First-principles data

When holes in SnN₂S₂ (C2/m, monoclinic) is calculated with r2SCAN with spin–orbit coupling, the S (900 K, doping 1e+18 cm⁻³) is 792 uV/K, the S (900 K, doping 1e+19 cm⁻³) is 594 uV/K, the S (900 K, doping 1e+20 cm⁻³) is 395 uV/K and the S (900 K, doping 1e+21 cm⁻³) is 198 uV/K.